Simulation summary

| Compound | Space group | System | Functional | Result |
|---|---|---|---|---|
| AgPdF6 | P-1, triclinic | (100) surface plane, outermost layer F, subsurface 2 F, from the bulk band edges | r2SCAN meta-GGA | surface ionisation energy 8.92 eV |
| Au2O(SeO3)2 | Pba2, orthorhombic | electron carriers | r2SCAN + spin-orbit coupling | (PF/τ)_max (300 K) 4.6 ×10¹⁰ W/(m K² s); (PF/τ)_max (600 K) 13 ×10¹⁰ W/(m K² s); (PF/τ)_max (900 K) 20 ×10¹⁰ W/(m K² s) |